Calculated properties

| Formula | Space group | Method | Energy separation between the two highest valence bands [eV] |
|---|---|---|---|
| C<sub>36</sub>H<sub>42</sub>O<sub>2</sub> | P-1, triclinic | r2SCAN+rVV10 | 1.00 |